First-principles data

Formula	Symmetry	System	Theory	Remark	Result	observed
monoclinic Ca11Al14O32	C2, #5	substitutional chlorine on the oxygen site, Wyckoff position 4c at (0.22, 0.3, 0.63)	r2SCAN with HSE06 band edges	further charges may be stable	zero-phonon line for hole capture in charge state -1 4.07 eV; relaxation energy for hole capture in charge state -1 1.19 eV; ⟨ħω⟩ (h⁺ capture, initial q = -1) 60 meV; lower-bound Huang-Rhys factor for capture of a hole by the defect with charge -1 19.8; classical barrier ΔEb for non-radiative hole capture in the -1 charge state 1.73 eV; luminescence peak if a centre of charge -1 captures a hole radiatively 2.88 eV	-
tetragonal LaAuZn2Ge	I4mm, #107	-	r2SCAN	-	electron occupation of the 5d subshell per lanthanum atom 2.4; band center ε_5d − EF of occupied La states -2.60 eV; electron occupation of the 4f subshell per lanthanum atom 0.2; band center ε_4f − EF of occupied La states -1.88 eV; electron occupation of the 5d subshell per gold atom 9.6; band center ε_5d − EF of occupied Au states -5.10 eV	-
tetragonal PrTeCl	P4/nmm, #129	-	r2SCAN+SOC	The undoped crystal's own electrons and holes change the coefficient by 10 μV/K or more up to 10¹⁸ per cm³ at 600 K and up to 10¹⁹ at 900 K, and the second set's often at heavier doping and lower temperature too. Those values hang on the gap, and on giving electrons and holes the same relaxation time. r2SCAN usually makes a gap too narrow. In the DFT code and without spin-orbit coupling, HSE06 gives these bands a gap of 1.01 eV	Seebeck coefficient at zero doping and T = 300 K 28 μV K⁻¹; Seebeck coefficient at zero doping and T = 600 K -31 μV K⁻¹; Seebeck coefficient at zero doping and T = 900 K -54 μV K⁻¹	-
monoclinic Sr2ZnAl3	Cm, #8	-	r2SCAN	-	theoretical density 3.61 g cm⁻³; decomposition energy ΔEd (compound minus competing phases) 14 meV per atom; cohesive energy (E_coh) 2.93 eV atom⁻¹; N(EF) 0.38 per eV per atom	-
B3 aluminum phosphide	-	-	BLYP	of the electrons alone, at long wavelengths	n 2.81; birefringence 0.000	refractive index = 3.03 (near the band gap wavelength)
orthorhombic silver chromate	Pnma, #62	-	r2SCAN	-	formation energy relative to the convex hull 0.0 meV per atom; cohesive energy (E_coh) 4.11 eV atom⁻¹; theoretical density 5.74 g cm⁻³	density = 5.625 g/cm³ (298 K)
rhombohedral Co2Sn3	R-3c, #167	-	r2SCAN+SOC	-	magnetic polarization J (spin only) 0.20 T	-
orthorhombic Tm2SnS5	Imm2, #44	-	r2SCAN	-	bulk modulus K 46 GPa	-
Ba2AgSn2	C2/m	-	r2SCAN	-	C11 43.8 GPa; C12 26.5 GPa; C13 10.5 GPa; C22 57.4 GPa; C23 27.7 GPa; C33 59.2 GPa	-
SrCa3V4O12	Pm	-	r2SCAN+U and HSE06	-	highest longitudinal-optic (LO) polar mode frequency 834 cm^-1	-
Bi(0001) on Nb2O5(100) (B-type pentoxide structure)	-	-	r2SCAN+rVV10	-	equilibrium interfacial distance d0 2.64 angstrom	-
trigonal Bi2Mg4O9	P-3c1, #165	-	r2SCAN	-	ε∞ (r2SCAN) 4.34	-
tetragonal Ni3AuZn2	P4/mmm, #123	-	r2SCAN	-	unscreened Drude plasma frequency ħω_p 5.41 eV; minimum principal-axis bare plasma energy ħω_p,min 5.27 eV; energy of the lowest plasmon mode 11.97 eV; plasmonic quality factor −ε1/ε2 at 633 nm 0.59; percentage of solar radiation absorbed by an opaque slab 36 %; visible transmittance T_vis at a film thickness of 10 nm 34 %	-
Ag12Sb4S13	I-43m	-	r2SCAN	-	electron occupation of the 4d subshell per silver atom 9.8; band center ε_4d − EF of occupied Ag states -3.22 eV; electron occupation of the 5s subshell per antimony atom 1.8; band center ε_5s − EF of occupied Sb states -8.59 eV; electron occupation of the 5p subshell per antimony atom 2.6; electron occupation of the 3p subshell per sulfur atom 4.8	-
orthorhombic Be4Se3S	Amm2, #38	-	HSE06	-	theoretical density 3.700 g cm⁻³; avg. NN distance rNN 2.164 angstrom; a-axis length 3.603 angstrom; b-axis lattice constant 8.779 angstrom; unit-cell edge length c 8.657 angstrom; mean separation ⟨d⟩ between sulfur and its 4 closest neighbors 2.136 angstrom	-
tetragonal K7O2Br3	I4/mmm, #139	-	r2SCAN+rVV10	-	volume 29.1 A^3/atom	-